First-principles data

| Formula | Symmetry | Functional | Partial DOS of Ni 3d states at EF per eV and Ni atom | Partial DOS of Ir 5d states at EF per eV and Ir atom |
|---|---|---|---|---|
| NiIr3 | Cmmm | r2SCAN | 0.95 | 0.84 |